Computed values

NaMn₅Se₈ (Cm); HSE06; theoretical gap of one spin: 2.14 eV
TlAg₂MnCl₆ (P1); HSE06; theoretical gap of one spin: 4.40 eV
Zn₃Al₂₄O₄₀ (Cm); HSE06; theoretical gap of one spin: 5.88 eV
MnGaSe₃ (Pnma); HSE06; theoretical gap of one spin: 2.77 eV